Computed values

| Crystal | Space group | Method | Remark | Bulk-to-shear modulus ratio | Speed of sound (longitudinal) [km s⁻¹] | Shear wave velocity [km s⁻¹] | Average sound velocity [km s⁻¹] | Debye temperature [K] | Minimum lattice thermal conductivity [W/m·K] | experimental value |
|---|---|---|---|---|---|---|---|---|---|---|
| AuInS2 | R-3m | DFT-r2SCAN | - | 4.37 | 3.70 | 1.55 | 1.75 | 181 | 0.46 | - |
| Y2WIr3 | P6_3/mmc | DFT-r2SCAN | metallic, and in good metals electrons carry most of the heat | 2.49 | 4.69 | 2.40 | 2.69 | 304 | 0.76 | - |
| Pd2In2Sn | Pmmn | DFT-r2SCAN | metallic, and in good metals electrons carry most of the heat | 3.06 | 3.96 | 1.89 | 2.12 | 231 | 0.58 | - |
| La3PdSi3 | C2/m | DFT-r2SCAN | metallic, and in good metals electrons carry most of the heat | 1.89 | 4.64 | 2.59 | 2.88 | 295 | 0.65 | - |
| Ti4C3Sb | P6_3/mmc | DFT-r2SCAN | metallic, and in good metals electrons carry most of the heat | 1.58 | 7.70 | 4.51 | 5.00 | 643 | 1.7 | - |
| Rb2Mo3O10 | C2/c | DFT-r2SCAN | - | 2.39 | 3.04 | 1.58 | 1.77 | 202 | 0.51 | - |
| ZnGa8Al2 | C2/m | DFT-r2SCAN | metallic, and in good metals electrons carry most of the heat | 7.55 | 3.53 | 1.19 | 1.35 | 154 | 0.48 | - |
| YNi2Al2 | I4/mmm | DFT-r2SCAN | metallic, and in good metals electrons carry most of the heat | 2.97 | 5.66 | 2.73 | 3.06 | 361 | 0.97 | - |
| ThTe | Pm-3m | r2SCAN+rVV10 | metallic, and in good metals electrons carry most of the heat | 1.58 | 3.99 | 2.34 | 2.59 | 253 | 0.52 | - |
| Sm3NS3 | Pnma | DFT-r2SCAN | - | 1.91 | 4.35 | 2.42 | 2.69 | 284 | 0.64 | - |
| Pd7GaGe2 | I4/mmm | DFT-r2SCAN | metallic, and in good metals electrons carry most of the heat | 3.18 | 4.77 | 2.24 | 2.53 | 301 | 0.82 | - |
| LaGeTeO6 | P312 | DFT-r2SCAN | - | 2.90 | 5.94 | 2.89 | 3.25 | 404 | 1.1 | - |
| SrSeO3 | P2_1/m | DFT-r2SCAN | - | 1.96 | 4.57 | 2.52 | 2.81 | 337 | 0.87 | - |
| Y3Mg3Pd2Ag | P-62m | DFT-r2SCAN | metallic, and in good metals electrons carry most of the heat | 3.55 | 4.22 | 1.91 | 2.15 | 228 | 0.57 | - |
| TiP2Se6 | R3 | r2SCAN+rVV10 | - | 1.44 | 3.02 | 1.81 | 2.00 | 202 | 0.42 | - |
| Y3Mg2RhPt2Zn | Amm2 | DFT-r2SCAN | metallic, and in good metals electrons carry most of the heat | 2.88 | 4.17 | 2.03 | 2.28 | 249 | 0.61 | - |
| Sr2CrVO6 | Fm-3m | r2SCAN+U | - | 1.61 | 7.85 | 4.58 | 5.08 | 673 | 1.9 | - |
| WGeAs | C2/m | DFT-r2SCAN | metallic, and in good metals electrons carry most of the heat | 1.45 | 5.38 | 3.22 | 3.56 | 414 | 1.0 | - |
| BiTi2TaO8 | C2/m | DFT-r2SCAN | - | 1.61 | 5.31 | 3.10 | 3.44 | 438 | 1.2 | - |
| SrWO4 | P4/nbm | DFT-r2SCAN | - | 1.96 | 4.34 | 2.39 | 2.67 | 325 | 0.85 | - |
| Nb2W2Mo3 | C2/m | DFT-r2SCAN | metallic, and in good metals electrons carry most of the heat | 2.29 | 5.75 | 3.02 | 3.38 | 397 | 1.0 | - |
| NbNi9Sn2 | P4/mmm | DFT-r2SCAN | metallic, and in good metals electrons carry most of the heat | 2.20 | 5.76 | 3.06 | 3.42 | 441 | 1.2 | - |
| Sr2LaGaSe5 | Cmc2_1 | r2SCAN+rVV10 | - | 2.04 | 3.68 | 2.01 | 2.24 | 219 | 0.46 | - |
| CsC8 | P6222 | DFT-r2SCAN | metallic, and in good metals electrons carry most of the heat | 1.48 | 8.13 | 4.85 | 5.37 | 661 | 1.7 | CsC8 (phase not stated): Debye temperature 341 K (calorimetric, low-temperature calorimetry) |
| ordered Ba0.5Ca0.5As | P-62m | r2SCAN+rVV10 | - | 1.95 | 4.11 | 2.27 | 2.52 | 239 | 0.49 | - |
| Ba2AgIn3 | Cm | DFT-r2SCAN | metallic, and in good metals electrons carry most of the heat | 1.94 | 3.01 | 1.66 | 1.85 | 174 | 0.35 | - |
| CrRh6Cu | P4/mmm | DFT-r2SCAN | metallic, and in good metals electrons carry most of the heat | 1.93 | 5.99 | 3.32 | 3.70 | 463 | 1.2 | - |
| Ti3PtN | I4/mcm | DFT-r2SCAN | metallic, and in good metals electrons carry most of the heat | 2.24 | 6.27 | 3.31 | 3.71 | 462 | 1.3 | - |
| C22H42 | P-1 | r2SCAN+rVV10 | - | 1.71 | 4.24 | 2.43 | 2.70 | 412 | 1.3 | - |
| BaLa2Ta2N6 | I4/mmm | DFT-r2SCAN | - | 1.86 | 5.37 | 3.01 | 3.35 | 394 | 0.99 | - |
| TbRh2B2C | I4/mmm | DFT-r2SCAN | metallic, and in good metals electrons carry most of the heat | 3.83 | 5.68 | 2.50 | 2.82 | 364 | 1.1 | - |
| CaMgPt2Ga2 | P-3m1 | DFT-r2SCAN | metallic, and in good metals electrons carry most of the heat | 2.34 | 3.93 | 2.05 | 2.29 | 256 | 0.63 | - |